orthorhombic SrPdGa4 (space group Pmma)
functional: DFT-r2SCAN
permittivity at 633 nm (ε1): -6.7
permittivity at 633 nm (ε2): 28